Computed values

* orthorhombic PbRb4P2S8 in Ibam: r2SCAN+rVV10 V/N 27.1 Å3/atom
* monoclinic ordered AgGaS0.5Te1.5 in C2: HSE06 hybrid DFT cell length a 13.06 Å, lattice parameter b 6.300 Å, c 6.166 Å, calculated density 5.635 g/cc, average nearest-neighbor distance 2.503 Å, β angle of the conventional unit cell 116.5 °
* trigonal Co2Cu2In3Sb3 in P3m1: HSE06 hybrid DFT formation energy 0.08 eV/atom
* rhombohedral Sb2Te3 in R-3m, interstitial Cr: HSE06 hybrid DFT (remark: further charges may be stable) zero-phonon transition energy for electron capture by the q = +2 defect 0.26 eV, reorganisation energy λ for electron capture by a centre of charge +2 0.09 eV, mean phonon energy ħω for electron capture at q = +2 12 meV, lower bound on the Huang–Rhys factor S for electron capture in charge state +2 7.6, classical energy barrier to non-radiative electron capture by the defect in charge state +2 0.08 eV, peak photon energy emitted if electron capture by the +2 charge state is radiative 0.17 eV
* monoclinic ordered ThTa0.5Nb0.5N3 in P2_1/c: r2SCAN meta-GGA formation energy -1.65 eV/atom
* orthorhombic U2CsO6 in Imma: r2SCAN+U shear modulus G 44.2 GPa, modulus of elasticity in tension 111 GPa, Poisson's ratio (μ) 0.26, calculated density 6.64 g/cc, bulk modulus under hydrostatic loading 75.5 GPa, elastic anisotropy (universal index) 0.14; vs measured: U2CsO6 (α, rhombohedral): density 7.16 g/cm³ (directly measured density)
* NbSe2Cl2, two-dimensional (2D) nanosheet: r2SCAN meta-GGA electron effective mass 1.37 m0
* CaFe3Ti4O12 in Im-3: r2SCAN+U formation energy -2.78 eV/atom
* beta-ZnP2 in P2_1/c, holes in the valence band: HSE06 + spin-orbit coupling Seebeck coefficient at 900 K and a carrier concentration of 1e+18 cm⁻³ 644 μV/K, Seebeck coefficient at 900 K and a carrier concentration of 1e+19 cm⁻³ 446 μV/K, Seebeck coefficient at 900 K and a carrier concentration of 1e+20 cm⁻³ 253 μV/K, Seebeck coefficient at 900 K and a carrier concentration of 1e+21 cm⁻³ 92 μV/K
* La3Ru2Ag in P4/mmm: r2SCAN meta-GGA D(EF) 0.41 per eV per atom
* monoclinic InAuTe4 in C2/m, -3% (001) biaxial strain: DFT (PBEsol) (remark: doubtful) half-trace of the in-plane stress tensor (compression negative) -3.811 GPa
* cubic Rh7Y4As6 in Im-3m: r2SCAN meta-GGA unscreened plasma frequency 2.82 eV, root-mean-square Fermi velocity 3.60 ×10⁵ m/s, product of resistivity and mean free path 22.9 ×10⁻¹⁶ Ω m²